First-principles data

Formula & Space group & Functional & r2SCAN logarithmically averaged phonon energy ħω_log [meV] & λ⟨ω²⟩ (r2SCAN) [meV²] \\
\hline
ScPt2Si & Pnma, No. 62 & r²SCAN & 13.3 & 142 \\